| formula | symmetry | functional | result |
|---|---|---|---|
| Ba2PdCu3 | Fmmm | r2SCAN | energy above the hull (EAH) 57 meV/atom; cohesive energy E_c 3.48 eV per atom; D(E_F) 0.39 per eV per atom; bare Sommerfeld coefficient 5.52 mJ/(mol K²); mass density 6.39 g/cm³ |
| La7Mo7O30 | R-3 | r²SCAN+U | heat capacity C_v at 50 K 154 J/(mol K); heat capacity C_v at 100 K 383 J/(mol K); heat capacity C_v at 200 K 686 J/(mol K); heat capacity C_v at 298 K 845 J/(mol K); heat capacity C_v at 600 K 1016 J/(mol K); heat capacity C_v at 1000 K 1065 J/(mol K) |
| Y6Ni2Ag | Immm | r2SCAN | energy above the hull (EAH) 13 meV/atom; cohesive energy E_c 4.34 eV per atom; D(E_F) 1.06 per eV per atom; bare Sommerfeld coefficient 22.59 mJ/(mol K²); mass density 5.62 g/cm³ |
| YZn2Sn | P4/mmm | r2SCAN | energy above the hull (EAH) 125 meV/atom; cohesive energy E_c 2.99 eV per atom; D(E_F) 0.28 per eV per atom; bare Sommerfeld coefficient 2.60 mJ/(mol K²); mass density 6.86 g/cm³; E_form (SOC) -0.410 eV per atom |